Calculated properties

r2SCAN gives AcAuSi (P63/mmc) a convex hull distance ΔE_hull of 0.0 meV/atom, an atomisation energy per atom of 4.77 eV/atom, a DOS(EF) of 0.30 per eV per atom, an unrenormalised electronic heat capacity coefficient of 2.10 mJ/(mol K²), a volumetric mass density of 9.91 g/cm^3 and a SOC-corrected formation energy of -0.922 eV/atom.